DFT results

According to DFT (PBEsol), Pt2NiI9 (P321, No. 150) (remark: doubtful: the cell and its end members may not have kept one structure) has an enthalpy of mixing ΔH_mix from the P321 end members PtI3 and NiI3 of -16.70 meV atom⁻¹.
According to HSE06 hybrid DFT, a Na_{Hf} center in Hf33.33O66.67 glass (mean over sites) (remark: this method missed its lab check; a learned potential made the glass) has a vertical defect level above Ev, charge state -2 to -3 of 3.16 eV and an E_CBM − ε_vert(-2→-3) of 2.46 eV.
At the r2SCAN meta-GGA level, CuPt6Sb (P4/mmm, No. 123) shows a worst-axis resistivity scaling figure of merit ρ0 × λ of 12.0 ×10⁻¹⁶ Ω m².
At the r2SCAN meta-GGA level, ZrCu2BaS4 (I222, No. 23) shows an atomic volume of 24.1 Å³ per atom.
According to DFT (PBEsol), In7Ba2Ge (P-4m2, No. 115) has an intrinsic resistivity at 300 K of 33.9 μΩ-cm.
At the r2SCAN+rVV10 level, MnSbSe3 (Pnma) shows a DOS(EF) (with SOC) of 0.23 per eV per atom.
At the r2SCAN meta-GGA level, Nb12TaSb3 (Pmmm, No. 47) shows a plasma frequency ωp of 1.85 eV, a vF,rms of 2.24 ×10⁵ m/s, a ρλ of 35.4 ×10⁻¹⁶ Ω m², a minimum plasma energy ħω_p of 1.79 eV, a ħω_p (max) of 1.88 eV and a product of resistivity and electron mean free path along the most favourable axis of 34.4 ×10⁻¹⁶ Ω m².
According to DD-PBE0, Ga2CaSe4 (Cccm, No. 66) has a calculated band gap Eg of 2.78 eV.
At the r2SCAN+rVV10 level, C12H14N2O2S (P2_1, No. 4) shows an electric field gradient Vzz at S of 21.7 ×10²¹ V/m², an EFG asymmetry parameter η at the S site of 0.47, a S quadrupolar coupling magnitude of 36.4 MHz and a max. NQR freq. (S) of 18.9 MHz.
According to PET-OMat-S (machine-learned potential), Cr2CaAs2 (P-3m1, No. 164) (remark: not the ground state; without LO-TO splitting) has a highest-frequency Γ mode without LO–TO splitting of 221 cm⁻¹.
At the r2SCAN meta-GGA level, Ag2SiP2 (I-42d, No. 122) shows a volumetric mass density of 5.54 g/cc, a decomposition energy ΔEd (compound minus competing phases) of -14 meV atom⁻¹ and an atomization energy per atom of 3.55 eV/atom.
According to HSEsol, AsSeI (P2_1/c, No. 14) has a unit cell dimension a of 9.079 Å, a unit cell dimension b of 4.062 Å, a lattice constant c of 13.338 Å and a lattice parameter β of 132.67 °.
At the r2SCAN meta-GGA level, delafossite LaCuO2 (R-3m) shows an average linear thermal expansion coefficient at 200 K of 2.5 ppm/K, an average linear thermal expansion coefficient at 300 K of 3.6 ppm/K, an average linear thermal expansion coefficient at 400 K of 4.1 ppm/K, an average linear thermal expansion coefficient at 500 K of 4.4 ppm/K, an average linear thermal expansion coefficient at 700 K of 4.7 ppm/K and an average linear thermal expansion coefficient at 1000 K of 4.9 ppm/K.
According to r2SCAN meta-GGA, ScZn2SbO6 (R3, No. 146) has an E_hull of 8 meV atom⁻¹, an atomization energy per atom of 4.84 eV/atom, a volumetric mass density of 5.89 g/cc and a DFT+SOC formation energy of -2.177 eV/atom.
At the r2SCAN+rVV10 level, amorphous Hf50Zr27Al13Nb10 oxide (remark: a learned potential made the glass; this method failed its lab check; its conductivities tend to be low) shows a 600 K thermal conductivity by the Allen-Feldman (AF) method of 1.03 W/mK.
At the r2SCAN+rVV10 level, Pd(111) bonded to polar orthorhombic hafnia-type HfO2(210) (remark: this method failed a lab check: a work of adhesion's change between two substrates) shows an interfacial work of separation of 1.49 J m-2, a metal–substrate work of adhesion Wa (not exceeding 2σ_metal) of 1.49 J m-2 and a wetting angle of 102 °.
At the r2SCAN meta-GGA level, Ta2BaO6 (P4/mmm, No. 123) shows an atomic volume of 14.1 Å³ per atom.
At the r2SCAN meta-GGA level, amorphous Co63B19Fe13Cr5 (remark: a learned potential made the glass; this method failed its lab check) shows a lattice component of the thermal conductivity at 300 K of 0.90 W/mK.
At the r2SCAN meta-GGA level, an Al3Be/a-HfO2 stack (remark: a learned potential made the glass; this method failed a lab check: effective work function on HfO₂) shows a metal gate effective work function of 3.393 eV.
At the r2SCAN meta-GGA level, MgSc3O (Pm-3m, No. 221) shows a Sc root mean square displacement (1D RMSD) at 0 K of 0.046 Å, a Mg root mean square displacement (1D RMSD) at 0 K of 0.054 Å and an O root mean square displacement (1D RMSD) at 0 K of 0.057 Å.
According to r2SCAN+rVV10, 89SiO2·11CaO glass (remark: a learned potential made the glass) has a gravimetric density of 2.382 g/cc, a Young modulus of 65.217 GPa, a mean cation coordination number of 4.148, a mean nearest-neighbour bond distance of 1.732 Å and a formation energy E_f of -3.003 eV/atom.
At the r2SCAN+rVV10 with HSE06 band edges level, GaTe(20-1) [C2/m] on an AlInAs2(001) [P-4m2] [zincblende (100)] substrate shows a valence band step from AlInAs2 to GaTe of -0.38 eV and a conduction band step from AlInAs2 to GaTe of -0.12 eV.
At the r2SCAN meta-GGA level, LuHS (P-6m2, No. 187) shows a Bader partial charge averaged over Lu sites of 1.92 e, a Bader partial charge averaged over H sites of -0.61 e and a Bader partial charge averaged over S sites of -1.31 e.
At the r2SCAN with HSE06 band edges level, a Se_{i} center in Zn4SeS3 (R3m, No. 160) shows an ε(2+/+) − Ev of 0.09 eV, an Ec − ε(2+/+) of 2.63 eV, an ε(+/0) − Ev of 0.40 eV and an Ec − ε(+/0) of 2.32 eV.
According to r2SCAN meta-GGA, Sr2Al2SiO7 (P21) has a largest component of the Pockels tensor of 0.34 pm/V, a maximum n³r of 1.59 pm/V and a maximum n³r/ε with ε along the applied field of 0.22 pm/V.
According to r2SCAN+rVV10, NbOBr2 (C2, No. 5) has a shear modulus of 23.2 GPa, a Young modulus of 56.3 GPa, a ν of 0.21, a volumetric mass density of 4.89 g/cc, a bulk modulus of 24.1 GPa and an A^U of 3.5.
At the AM05 level, NbKRb2O4 (I-42m, No. 121) shows a hole effective mass mh* harmonically averaged over directions of 3.247 m0.
At the r2SCAN meta-GGA level, the (010) surface of Ga5ZnAg6 (C2/m, No. 12) (8.7 Å film) shows a work function of 4.30 eV.
According to r2SCAN meta-GGA, Al9Fe6Ge (P4mm, No. 99) has an enthalpy of formation of -0.19 eV/atom.
At the r2SCAN meta-GGA level, ZnAuCuNi (Pmmm, No. 47) shows a density of states at the Fermi level of 0.25 per eV per atom.
At the r2SCAN meta-GGA level, CuPtTiMg (F-43m, No. 216) shows a density of states at the Fermi level of 0.73 per eV per atom.
According to r2SCAN+rVV10, YSc4Sb5 (Immm) has an enthalpy of formation of -1.17 eV/atom.